We ran r²SCAN on the lanthanum iron nitride LaFeN₃ (P1̄, no. 2) and found that its mean net atomic charge of La from Bader analysis is 1.93 e, its mean net atomic charge of Fe from Bader analysis is 1.11 e and its mean net atomic charge of N from Bader analysis is -1.02 e.
When HfNbSn (I4/mmm) is calculated with r²SCAN, the real part of the relative permittivity at 633 nm is 2.5 and the imaginary part of the relative permittivity at 633 nm is 24.
When P on Si's site in Cu2MgSiSe3S (Cm) (in the growth that favours it most) is calculated with r2SCAN with HSE06 band edges, the defect formation energy with EF halfway between the VBM and CBM is 2.06 eV.
We ran PET-OMat-S+D3(BJ) (machine-learned potential) on the scandium indium nitride Sc₄In₃N₇ (I4/mmm, no. 139) (I4/mmm atomic arrangement with 57% mixed pairs) and found that its K0 is 186 GPa.